Si20.1Y13.2Ca3.3O63.4 glass by r²SCAN+rVV10 (remark: a learned potential made the glass) → vibrational entropy at room temperature 2.06 k_B per atom, energy of zero-point motion 86.2 meV/atom
ScWRh6 in P4/mmm by r2SCAN → energy above hull (E_hull) 0.0 meV/atom, atomization energy per atom 6.08 eV per atom, electronic DOS g(E_F) 0.56 per eV per atom, Sommerfeld parameter γ from the bare DOS at E_F 10.56 mJ/(mol K²), density ρ 12.21 g/cm³, formation energy E_f calculated with spin–orbit coupling (SOC) -0.494 eV per atom
Ti2CN4 in P-3m1 by r2SCAN → lowest zone-center optical phonon frequency (negative if imaginary) 170.9 cm^-1, average linear CTE at room temperature 7.308 10⁻⁶/K, linear thermal expansion coefficient perpendicular to the c axis at room temperature 8.643 10⁻⁶/K, c-axis coefficient of thermal expansion (CTE) at room temperature 4.638 10⁻⁶/K, Grüneisen γ(300 K) 1.549, heat capacity at constant pressure (300 K) 116.20 J/(mol K)
HfV2N in Cmc21, in the HfTi2N lattice by PBEsol+DMFT → electronic specific heat coefficient C_el/T 12.060 mJ/(mol K²)
CuAgSn4 in C2/c by r2SCAN → energy above hull (E_hull) 165 meV/atom, atomization energy per atom 3.14 eV per atom, electronic DOS g(E_F) 0.39 per eV per atom, Sommerfeld parameter γ from the bare DOS at E_F 5.52 mJ/(mol K²), density ρ 7.51 g/cm³, formation energy E_f calculated with spin–orbit coupling (SOC) 0.169 eV per atom
Ti2Co2H in Cmce by a learned potential, quasi-harmonic to first order, at constant pressure, without any electrons' part, on a structure that the potential relaxed and DFT didn't → heat capacity at constant pressure at 300 K by a learned potential 99.0 J/(mol K)
Nb4Au in Fmmm by r2SCAN → energy above hull (E_hull) 35 meV/atom, atomization energy per atom 5.91 eV per atom, electronic DOS g(E_F) 0.89 per eV per atom, Sommerfeld parameter γ from the bare DOS at E_F 10.45 mJ/(mol K²), density ρ 10.62 g/cm³, formation energy E_f calculated with spin–orbit coupling (SOC) -0.093 eV per atom
Ag6HgF12 in R-3 by r2SCAN → energy above hull (E_hull) 39 meV/atom, atomization energy per atom 2.79 eV per atom, electronic DOS g(E_F) 0.38 per eV per atom, Sommerfeld parameter γ from the bare DOS at E_F 16.9 mJ/(mol K²), density ρ 6.24 g/cm³, formation energy E_f calculated with spin–orbit coupling (SOC) -1.304 eV per atom
HfNb2Se6 in C2/m by r²SCAN+rVV10 → energy above hull (E_hull) 52 meV/atom, atomization energy per atom 5.18 eV per atom, electronic DOS g(E_F) 0.30 per eV per atom, Sommerfeld parameter γ from the bare DOS at E_F 6.30 mJ/(mol K²), density ρ 6.69 g/cm³, formation energy E_f calculated with spin–orbit coupling (SOC) -1.135 eV per atom
Ag2CdSnTe4 in I-4 by r²SCAN+rVV10, harmonic, at constant volume → harmonic heat capacity C_V at 298 K (r2SCAN) 194.4 J/(mol K)
LaNi2Sn2 in P21/m by r2SCAN → energy above hull (E_hull) 0.0 meV/atom, atomization energy per atom 4.53 eV per atom, electronic DOS g(E_F) 0.61 per eV per atom, Sommerfeld parameter γ from the bare DOS at E_F 7.25 mJ/(mol K²), density ρ 8.08 g/cm³, formation energy E_f calculated with spin–orbit coupling (SOC) -0.578 eV per atom
BaCuP2O7 in P-1 by r2SCAN → phonon contribution to the entropy (T = 50 K) 19 J/(mol K), phonon contribution to the entropy (T = 100 K) 59 J/(mol K), phonon contribution to the entropy (T = 200 K) 139 J/(mol K), phonon contribution to the entropy (T = 298 K) 205 J/(mol K), phonon contribution to the entropy (T = 600 K) 354 J/(mol K), phonon contribution to the entropy (T = 1000 K) 482 J/(mol K)
La6BiP2Te3 in C2/m by r²SCAN+rVV10 → energy above hull (E_hull) 18 meV/atom, atomization energy per atom 5.33 eV per atom, electronic DOS g(E_F) 0.38 per eV per atom, Sommerfeld parameter γ from the bare DOS at E_F 10.7 mJ/(mol K²), density ρ 6.42 g/cm³, formation energy E_f calculated with spin–orbit coupling (SOC) -1.786 eV per atom
ordered Sr2Sb0.5As0.5 in P4/mmm by r²SCAN+rVV10 → energy above hull (E_hull) 107 meV/atom, atomization energy per atom 3.30 eV per atom, electronic DOS g(E_F) 0.44 per eV per atom, Sommerfeld parameter γ from the bare DOS at E_F 3.09 mJ/(mol K²), density ρ 4.16 g/cm³, formation energy E_f calculated with spin–orbit coupling (SOC) -1.029 eV per atom
monoclinic wolframite scandium orthoniobate (ScNbO4) by r²SCAN, harmonic, at constant volume → harmonic heat capacity C_V at 298 K (r2SCAN) 111.6 J/(mol K)
amorphous Ti62Bi38 oxide by r²SCAN+rVV10 (remark: a learned potential made the glass) → vibrational entropy at room temperature 2.59 k_B per atom, energy of zero-point motion 65.3 meV/atom
Sc2AuZn2 in I4mm by r2SCAN → energy above hull (E_hull) 46 meV/atom, atomization energy per atom 3.43 eV per atom, electronic DOS g(E_F) 0.46 per eV per atom, Sommerfeld parameter γ from the bare DOS at E_F 5.40 mJ/(mol K²), density ρ 7.78 g/cm³, formation energy E_f calculated with spin–orbit coupling (SOC) -0.553 eV per atom
Sb10Se3 in R-3m by r²SCAN+rVV10 → isochoric heat capacity C_V at T = 50 K 172 J/(mol K), isochoric heat capacity C_V at T = 100 K 266 J/(mol K), isochoric heat capacity C_V at T = 200 K 308 J/(mol K), isochoric heat capacity C_V at T = 298 K 317 J/(mol K), isochoric heat capacity C_V at T = 600 K 322 J/(mol K), isochoric heat capacity C_V at T = 1000 K 324 J/(mol K)
Zr2CoBi in P21/m by r2SCAN → energy above hull (E_hull) 74 meV/atom, atomization energy per atom 4.94 eV per atom, electronic DOS g(E_F) 0.56 per eV per atom, Sommerfeld parameter γ from the bare DOS at E_F 5.28 mJ/(mol K²), density ρ 8.92 g/cm³, formation energy E_f calculated with spin–orbit coupling (SOC) -0.317 eV per atom
body-centered cubic vanadium metal (V) by r2SCAN → energy above hull (E_hull) 0.0 meV/atom, atomization energy per atom 4.67 eV per atom, electronic DOS g(E_F) 1.67 per eV per atom, Sommerfeld parameter γ from the bare DOS at E_F 3.94 mJ/(mol K²), density ρ 6.38 g/cm³; vs experiment: cohesive energy = 5.28 eV per atom (heat of sublimation), Sommerfeld coefficient = 9.9 mJ/(mol K²) (normal state, critically selected value, low-temperature calorimetry), density = 6.022 g/cm³ (cubic, 298 K)
Ti6N2O in P-31m by PBEsol+DMFT → electronic specific heat coefficient C_el/T 21.618 mJ/(mol K²)
CaAl2Te4 in I422 by r2SCAN → lowest zone-center optical phonon frequency (negative if imaginary) 49.77 cm^-1, average linear CTE at room temperature 19.30 10⁻⁶/K, linear thermal expansion coefficient perpendicular to the c axis at room temperature 23.55 10⁻⁶/K, c-axis coefficient of thermal expansion (CTE) at room temperature 10.81 10⁻⁶/K, Grüneisen γ(300 K) 1.327, heat capacity at constant pressure (300 K) 168.28 J/(mol K)
TiMnC in P-62m by r2SCAN → energy above hull (E_hull) 229 meV/atom, atomization energy per atom 5.60 eV per atom, electronic DOS g(E_F) 0.27 per eV per atom, Sommerfeld parameter γ from the bare DOS at E_F 1.89 mJ/(mol K²), density ρ 6.64 g/cm³
Ba2MoO4 in I4/mmm by PBEsol+DMFT → electronic specific heat coefficient C_el/T 15.603 mJ/(mol K²)
BaNiSi in P4/nmm by r²SCAN+rVV10 → energy above hull (E_hull) 22 meV/atom, atomization energy per atom 4.50 eV per atom, electronic DOS g(E_F) 0.52 per eV per atom, Sommerfeld parameter γ from the bare DOS at E_F 3.69 mJ/(mol K²), density ρ 4.68 g/cm³
Co3NiSi8 in Pm-3m by r²SCAN+DMFT at 600 K with a fixed double counting → magnetic-ion contribution to the states at the poorer edge of the DMFT gap (0 if there is no gap or a wide band sets it) 0.00 %, electronic heat capacity coefficient by DMFT 8 mJ/(mol K²)
ordered Hf0.5Zr0.5V5 in C2/m, (001) biaxial strain, ε = +1.6% by PBEsol+DMFT → electronic specific heat coefficient C_el/T 36.018 mJ/(mol K²)
Mn2Pd3Zn in P2/m by r2SCAN → energy above hull (E_hull) 12 meV/atom, atomization energy per atom 3.92 eV per atom, electronic DOS g(E_F) 0.14 per eV per atom, Sommerfeld parameter γ from the bare DOS at E_F 1.98 mJ/(mol K²), density ρ 9.46 g/cm³
inverse spinel dizinc stannate (Zn2SnO4) in P4122 by r2SCAN → phonon contribution to the entropy (T = 50 K) 8.4 J/(mol K), phonon contribution to the entropy (T = 100 K) 34.3 J/(mol K), phonon contribution to the entropy (T = 200 K) 91.0 J/(mol K), phonon contribution to the entropy (T = 298 K) 140.7 J/(mol K), phonon contribution to the entropy (T = 600 K) 247.1 J/(mol K), phonon contribution to the entropy (T = 1000 K) 332.5 J/(mol K)
Mg3Pd4In in I4/mmm by r2SCAN → energy above hull (E_hull) 4 meV/atom, atomization energy per atom 3.70 eV per atom, electronic DOS g(E_F) 0.38 per eV per atom, Sommerfeld parameter γ from the bare DOS at E_F 7.12 mJ/(mol K²), density ρ 7.88 g/cm³
Ru2AlGe in Fm-3m by r2SCAN → energy above hull (E_hull) 9 meV/atom, atomization energy per atom 5.52 eV per atom, electronic DOS g(E_F) 0.46 per eV per atom, Sommerfeld parameter γ from the bare DOS at E_F 4.36 mJ/(mol K²), density ρ 9.44 g/cm³
CdSnSbP in Cc by r²SCAN+rVV10 → isochoric heat capacity C_V at T = 50 K 39.2 J/(mol K), isochoric heat capacity C_V at T = 100 K 66.4 J/(mol K), isochoric heat capacity C_V at T = 200 K 87.6 J/(mol K), isochoric heat capacity C_V at T = 298 K 93.6 J/(mol K), isochoric heat capacity C_V at T = 600 K 98.0 J/(mol K), isochoric heat capacity C_V at T = 1000 K 99.2 J/(mol K)